Calculated properties

Crystal & Symmetry & Functional & Result \\
\hline
GdAt2Cl & C2/m & r2SCAN+rVV10 & valence band effective density of states N_v at 300 K 2.9e+19 per cm³; E(VB) − E(VB−1) in the spin channel of the valence-band maximum 0.42 eV \\
Na4CrO4 & P-1 & r2SCAN+U & valence band effective density of states N_v at 300 K 5.1e+20 per cm³; E(VB) − E(VB−1) in the spin channel of the valence-band maximum 0.01 eV; energy separation between the spin-up and spin-down valence-band maxima 2.14 eV \\
cubic NaCaFeAmO6 & F-43m, #216 & r2SCAN+U & valence band effective density of states N_v at 300 K 6.1e+20 per cm³; E(VB) − E(VB−1) in the spin channel of the valence-band maximum 0.02 eV; energy separation between the spin-up and spin-down valence-band maxima 0.62 eV \\
cryolite-type sodium hexafluorochromate(III) & - & r2SCAN+U & valence band effective density of states N_v at 300 K 1.3e+21 per cm³; E(VB) − E(VB−1) in the spin channel of the valence-band maximum 0.00 eV; energy separation between the spin-up and spin-down valence-band maxima 2.37 eV \\
orthorhombic MgNiMnO(PO4)2 & Pnma, #62 & r2SCAN+U & valence band effective density of states N_v at 300 K 4.1e+20 per cm³; E(VB) − E(VB−1) in the spin channel of the valence-band maximum 0.00 eV; energy separation between the spin-up and spin-down valence-band maxima 0.13 eV \\
rhombohedral MnIn3O6 & R-3, #148 & r2SCAN+U & valence band effective density of states N_v at 300 K 3.1e+20 per cm³; E(VB) − E(VB−1) in the spin channel of the valence-band maximum 0.00 eV; energy separation between the spin-up and spin-down valence-band maxima 1.89 eV \\
triclinic Cu2Zn3(SO4)2(OH)6·4H2O & P-1, #2 & r2SCAN & valence band effective density of states N_v at 300 K 2.1e+20 per cm³; E(VB) − E(VB−1) in the spin channel of the valence-band maximum 0.06 eV; energy separation between the spin-up and spin-down valence-band maxima 0.07 eV \\
monoclinic K4Ba3PaO8 & C2/m, #12 & r2SCAN & valence band effective density of states N_v at 300 K 1.5e+20 per cm³; E(VB) − E(VB−1) in the spin channel of the valence-band maximum 0.00 eV; energy separation between the spin-up and spin-down valence-band maxima 0.00 eV \\
orthorhombic AmClF2 & Cmcm, #63 & r2SCAN & valence band effective density of states N_v at 300 K 1.8e+20 per cm³; E(VB) − E(VB−1) in the spin channel of the valence-band maximum 0.00 eV; energy separation between the spin-up and spin-down valence-band maxima 1.43 eV \\
RbKNpBr6 & P-31c & r2SCAN+rVV10 & valence band effective density of states N_v at 300 K 7.3e+20 per cm³; E(VB) − E(VB−1) in the spin channel of the valence-band maximum 0.00 eV; energy separation between the spin-up and spin-down valence-band maxima 0.57 eV \\
rhombohedral Li7PuO6 & R3, #146 & r2SCAN & valence band effective density of states N_v at 300 K 8.7e+20 per cm³; E(VB) − E(VB−1) in the spin channel of the valence-band maximum 0.03 eV; energy separation between the spin-up and spin-down valence-band maxima 1.08 eV \\
trigonal AgNiCrF6 & P-31c, #163 & r2SCAN+U & valence band effective density of states N_v at 300 K 9.9e+20 per cm³; E(VB) − E(VB−1) in the spin channel of the valence-band maximum 0.00 eV; energy separation between the spin-up and spin-down valence-band maxima 0.07 eV \\
Cs4La3NpS8 & R-3m & r2SCAN+rVV10 & valence band effective density of states N_v at 300 K 2.1e+20 per cm³; E(VB) − E(VB−1) in the spin channel of the valence-band maximum 0.00 eV; energy separation between the spin-up and spin-down valence-band maxima 1.72 eV \\
trigonal FrK2Yb(PO4)2 & P-3m1, #164 & r2SCAN & valence band effective density of states N_v at 300 K 8.6e+20 per cm³; E(VB) − E(VB−1) in the spin channel of the valence-band maximum 0.00 eV; energy separation between the spin-up and spin-down valence-band maxima 0.16 eV \\
cubic Cs2CrF6 & Fm-3m, #225 & r2SCAN+U & valence band effective density of states N_v at 300 K 1.4e+21 per cm³; E(VB) − E(VB−1) in the spin channel of the valence-band maximum 0.00 eV; energy separation between the spin-up and spin-down valence-band maxima 1.66 eV \\
orthorhombic Na2PuBr6 & Pnnm, #58 & r2SCAN+rVV10 & valence band effective density of states N_v at 300 K 1.3e+20 per cm³; E(VB) − E(VB−1) in the spin channel of the valence-band maximum 0.00 eV; energy separation between the spin-up and spin-down valence-band maxima 0.28 eV \\
monoclinic CaMn4O8 & C2/m, #12 & r2SCAN+U & valence band effective density of states N_v at 300 K 5.2e+19 per cm³; E(VB) − E(VB−1) in the spin channel of the valence-band maximum 0.01 eV; energy separation between the spin-up and spin-down valence-band maxima 1.53 eV \\
TlCu2TeCl8 & P-1 & r2SCAN+rVV10 & valence band effective density of states N_v at 300 K 1.5e+20 per cm³; E(VB) − E(VB−1) in the spin channel of the valence-band maximum 0.32 eV; energy separation between the spin-up and spin-down valence-band maxima 0.43 eV \\
triclinic V4OF11 & P-1, #2 & r2SCAN+U & valence band effective density of states N_v at 300 K 2.1e+20 per cm³; E(VB) − E(VB−1) in the spin channel of the valence-band maximum 0.06 eV \\
monoclinic Cs2PuS3 & P2_1/m, #11 & r2SCAN+rVV10 & valence band effective density of states N_v at 300 K 5.7e+19 per cm³; E(VB) − E(VB−1) in the spin channel of the valence-band maximum 0.00 eV; energy separation between the spin-up and spin-down valence-band maxima 0.53 eV \\
monoclinic Ba2AgCo3F12 & C2/m, #12 & r2SCAN+U & valence band effective density of states N_v at 300 K 1.9e+21 per cm³; E(VB) − E(VB−1) in the spin channel of the valence-band maximum 0.08 eV; energy separation between the spin-up and spin-down valence-band maxima 0.02 eV \\
triclinic C8H12CuN6O6 & P-1, #2 & r2SCAN+rVV10 & valence band effective density of states N_v at 300 K 1.1e+21 per cm³; E(VB) − E(VB−1) in the spin channel of the valence-band maximum 0.81 eV; energy separation between the spin-up and spin-down valence-band maxima 0.35 eV \\
monoclinic TlUTe2Br & P2_1/m, #11 & r2SCAN+rVV10 & valence band effective density of states N_v at 300 K 4.8e+19 per cm³; E(VB) − E(VB−1) in the spin channel of the valence-band maximum 0.12 eV; energy separation between the spin-up and spin-down valence-band maxima 0.54 eV \\
AlW4Se8 & F-43m & r2SCAN & valence band effective density of states N_v at 300 K 5.9e+20 per cm³; E(VB) − E(VB−1) in the spin channel of the valence-band maximum 0.10 eV; energy separation between the spin-up and spin-down valence-band maxima 0.03 eV \\